| Compound | Space group | System | Theory | Remark | Result |
|---|---|---|---|---|---|
| ε-InSe | P-6m2, no. 187 | +2.4% [0001] uniaxial strain, lateral dimensions fixed | LDA | - | lowest optical phonon at the zone centre (negative if imaginary) 13.45 cm⁻¹ |
| cubic PtSi | Pm-3m, no. 221 | - | r2SCAN | - | density of states within about 0.2 eV of the Fermi level 0.298 states/eV per atom; mean Fermi velocity 11.09 10⁵ m/s |
| cubic AgZnCr4Se8 | F-43m, no. 216 | at a temperature of 300 K | r2SCAN | - | frequency below which heat is carried in 100 nm grains (50%) 48 cm-1; frequency below which heat is carried in 100 nm grains (90%) 129 cm-1 |
| orthorhombic CdZn3O4 | Pmn21, no. 31 | - | r2SCAN shifted to the HSE06 gap | - | refractive index at long wavelengths 2.04; electronic permittivity 4.15; refractive index at 589 nm 2.38; birefringence at long wavelengths 0.006; birefringence at 589 nm 0.042; onset of direct absorption at 1 per μm 2.00 eV |
| Mo3Co3N | Fd-3m | - | r2SCAN | - | formation energy -0.1 eV per atom |
| monoclinic VSeCl | C2/m, no. 12 | - | r2SCAN+rVV10 | - | field gradient Vzz (V) 3.27 ×10²¹ V/m²; field gradient's asymmetry (V) 0.23; quadrupole coupling size (V) 4.11 MHz; highest NQR line (V) 0.877 MHz; field gradient Vzz (Se) -5.74 ×10²¹ V/m²; field gradient's asymmetry (Se) 0.32 |
| Mg2Pd8P | P4/mmm | - | r2SCAN | - | absorption of a small sphere in water (400 to 700 nm) 17 μm²/μm³; absorption of a small sphere in water (700 to 1350 nm) 4.9 μm²/μm³ |
| tetragonal SrFe2C2 | I4/mmm, no. 139 | - | r2SCAN | - | field gradient Vzz (C) 1.84 ×10²¹ V/m²; field gradient's asymmetry (C) 0.00 |
| triclinic C41H35FeNP2 | P1, no. 1 | - | r2SCAN+rVV10 | - | energy above hull 211 meV/atom; cohesive energy 5.14 eV/atom; density 1.41 g/cm³ |
| KNbO3/Ca0.5Pb0.5Hf0.5Ti0.5O3, coherently strained to (001)-oriented SrTiO3 | - | - | a dielectric-dependent hybrid + SOC | - | hole barrier from the first layer into the second -1.278 eV; computed first layer's gap 2.983 eV; computed second layer's gap 3.140 eV |
| tetragonal Ba4BiAsO | I4mm, no. 107 | - | a learned potential, quasi-harmonic to first order, on a structure that the potential relaxed and DFT didn't | - | mean linear thermal expansion at 300 K by a learned potential 14.3 10⁻⁶/K; mean Grüneisen parameter at 300 K by a learned potential 1.40; thermal pressure coefficient at 300 K by a learned potential 1.62 MPa/K; thermal expansion along a at 300 K by a learned potential 18.3 10⁻⁶/K; thermal expansion along b at 300 K by a learned potential 18.3 10⁻⁶/K; thermal expansion along c at 300 K by a learned potential 6.4 10⁻⁶/K |
| orthorhombic Rb2S3 | Cmc21, no. 36 | - | r2SCAN+rVV10 | - | static dielectric constant 6 |
| orthorhombic InGaBAs3 | Imm2, no. 44 | - | PBEsol | without LO-TO splitting | highest zone-center phonon 556 cm⁻¹ |
| cubic ZrTi7N8 | Fm-3m, no. 225 | - | r2SCAN | - | superconducting gap 2.1 meV; gap spread 35 %; London penetration depth 37 nm; coherence length 38 nm; Sommerfeld coefficient with phonon enhancement 28 mJ/(K² mol of formula units); states of both spins at Fermi level 0.41 per eV per atom |
| tetragonal CsRhIrSb2 | I-4m2, no. 119 | 193Ir Mössbauer spectrum | r2SCAN+rVV10 | - | isomer shift against Ir metal (Ir) -0.65 mm/s |
| PtIn2 deposited on c-BN(110) | - | - | r2SCAN with HSE06 band edges | this method failed its lab check | electron barrier 2.14 eV; hole barrier 3.64 eV |
| tetragonal BaSe2S | P-421m, no. 113 | - | r2SCAN+rVV10 | - | hole mass (in the ab plane) 1.9 m_e; hole mass (along c) 2.4 m_e |
| tetragonal AgHg2InTe4 | I-42m, no. 121 | - | r2SCAN+rVV10 | - | states at Fermi level with spin-orbit coupling 0.008 per eV per atom |
| rutile SnO2 | - | C_O defect | PBE0 | C_O(+4) may not be converged; the host may rearrange around C_O(+4) | metastable transition level above valence band (+5/+4) 1.31 eV |
| orthorhombic ScNi4Ga | Cmmm, no. 65 | - | r2SCAN | - | electrons per atom (filled shells, Sc 3d) 1.8; band centre from the Fermi level (filled shells, Sc 3d) -2.37 eV; electrons per atom (filled shells, Ni 3d) 8.9; band centre from the Fermi level (filled shells, Ni 3d) -1.97 eV; electrons per atom (filled shells, Ga 4s) 1.3; band centre from the Fermi level (filled shells, Ga 4s) -7.62 eV |
| Rb2RhBr2F4 | I4/mmm | - | r2SCAN | - | effective density of valence states at 300 K 1.2e+20 per cm³; distance to the next valence band of its spin 0.00 eV; distance to the valence top of the other spin 0.18 eV |
| triclinic C8H12CuN6O6 | P-1, no. 2 | - | r2SCAN+rVV10 shifted to the HSE06 gap | - | refractive index at 589 nm (at 52° from c) 1.47; refractive index at 589 nm (at 38° from a) 1.89; refractive index at 589 nm (at 51° from b) 1.98 |
| monoclinic AlAu3O6 | C2/m, no. 12 | -1% uniaxial deformation along [010] | HSE06 | doubtful: two programs disagree under PBEsol | volume 12 Å³ per atom |
| trigonal Sn2MoO6 | P321, no. 150 | - | r2SCAN+U | - | formation energy -1.9 eV per atom |